Task: estimate the r²SCAN result for tetragonal BaIrCuGa2 (space group P4/mmm).
Answer: unscreened plasma energy of the conduction electrons 2.86 eV, lowest of the three principal unscreened plasma energies 2.53 eV, energy of the lowest plasmon mode 12.25 eV, percentage of solar radiation absorbed by an opaque slab 62 %, luminous transmittance of a 10 nm thick film 33 % and spectral width of the hyperbolic regime 0.00 eV

Task: estimate the r²SCAN result for HfAu6Zn (space group C2/m).
Answer: unscreened plasma energy of the conduction electrons 4.37 eV, lowest of the three principal unscreened plasma energies 3.45 eV, plasmonic figure of merit −ε′/ε″ at 633 nm 0.23, percentage of solar radiation absorbed by an opaque slab 38 %, luminous transmittance of a 10 nm thick film 21 % and spectral width of the hyperbolic regime 0.00 eV

Q: What does r²SCAN give for orthorhombic Nb4SiC2 (space group Cmcm)?
A: The unscreened plasma energy of the conduction electrons is 3.02 eV, the lowest of the three principal unscreened plasma energies is 2.78 eV, the energy of the lowest plasmon mode is 21.85 eV, the percentage of solar radiation absorbed by an opaque slab is 41 %, the luminous transmittance of a 10 nm thick film is 19 % and the spectral width of the hyperbolic regime is 0.00 eV.

Task: estimate the r²SCAN result for orthorhombic Mn2SiB2 (space group Cmmm).
Answer: unscreened plasma energy of the conduction electrons 2.68 eV, lowest of the three principal unscreened plasma energies 2.61 eV, percentage of solar radiation absorbed by an opaque slab 46 %, luminous transmittance of a 10 nm thick film 24 % and average interband ε₂ between 800 and 2500 nm 38

Task: estimate the r²SCAN result for orthorhombic HfCoB3 (space group Cmcm).
Answer: unscreened plasma energy of the conduction electrons 2.59 eV, lowest of the three principal unscreened plasma energies 2.32 eV, energy of the lowest plasmon mode 22.89 eV, percentage of solar radiation absorbed by an opaque slab 46 %, luminous transmittance of a 10 nm thick film 19 % and spectral width of the hyperbolic regime 0.00 eV

Task: estimate the r²SCAN result for Ti2AlC MAX phase (space group P63/mmc).
Answer: unscreened plasma energy of the conduction electrons 3.96 eV, lowest of the three principal unscreened plasma energies 2.20 eV, energy of the lowest plasmon mode 16.83 eV, percentage of solar radiation absorbed by an opaque slab 49 %, luminous transmittance of a 10 nm thick film 29 % and spectral width of the hyperbolic regime 0.00 eV

Q: What does r²SCAN give for α-NdIr2Si2?
A: The unscreened plasma energy of the conduction electrons is 4.40 eV, the lowest of the three principal unscreened plasma energies is 3.74 eV, the energy of the lowest plasmon mode is 17.09 eV, the percentage of solar radiation absorbed by an opaque slab is 48 %, the luminous transmittance of a 10 nm thick film is 33 % and the spectral width of the hyperbolic regime is 0.00 eV.

Q: What does r2SCAN+rVV10 give for Sr4InSnN2 (space group Amm2)?
A: The unscreened plasma energy of the conduction electrons is 2.87 eV, the lowest of the three principal unscreened plasma energies is 0.36 eV, the energy of the lowest plasmon mode is 7.47 eV, the percentage of solar radiation absorbed by an opaque slab is 54 %, the luminous transmittance of a 10 nm thick film is 41 % and the spectral width of the hyperbolic regime is 1.56 eV.

Q: What does r²SCAN give for trigonal Hf2AuZn6 (space group P-3m1)?
A: The unscreened plasma energy of the conduction electrons is 4.44 eV, the lowest of the three principal unscreened plasma energies is 4.36 eV, the energy of the lowest plasmon mode is 14.06 eV, the plasmonic figure of merit −ε′/ε″ at 633 nm is 0.20, the percentage of solar radiation absorbed by an opaque slab is 37 % and the luminous transmittance of a 10 nm thick film is 28 %.

Q: What does r²SCAN give for cubic Yb4Rh7As6 (space group Im-3m)?
A: The unscreened plasma energy of the conduction electrons is 2.17 eV, the energy of the lowest plasmon mode is 17.80 eV, the percentage of solar radiation absorbed by an opaque slab is 45 %, the luminous transmittance of a 10 nm thick film is 26 % and the average interband ε₂ between 800 and 2500 nm is 35.

Q: What does r2SCAN+rVV10 give for monoclinic BaPt2Bi2 (space group P21/m)?
A: The unscreened plasma energy of the conduction electrons is 3.83 eV, the lowest of the three principal unscreened plasma energies is 2.54 eV, the energy of the lowest plasmon mode is 11.29 eV, the plasmonic figure of merit −ε′/ε″ at 633 nm is 0.09, the percentage of solar radiation absorbed by an opaque slab is 45 % and the luminous transmittance of a 10 nm thick film is 38 %.

Q: What does r²SCAN give for monoclinic SrMg9Ga3 (space group C2/m)?
A: The unscreened plasma energy of the conduction electrons is 5.09 eV, the lowest of the three principal unscreened plasma energies is 4.28 eV, the energy of the lowest plasmon mode is 11.60 eV, the plasmonic figure of merit −ε′/ε″ at 633 nm is 1.1, the percentage of solar radiation absorbed by an opaque slab is 21 % and the luminous transmittance of a 10 nm thick film is 19 %.